MgMo2O4 [Fd-3m] by r²SCAN+U → free path beyond which half of the heat is carried at 300 K by the Boltzmann equation in r2SCAN+U 166.7 nm, share of the heat-carrying phonons' scattering that is by four-phonon collisions at 300 K by the Boltzmann equation in r2SCAN+U 19.0 %, rise in the lattice thermal conductivity in r2SCAN+U at 300 K with one isotope of each element 8.2 %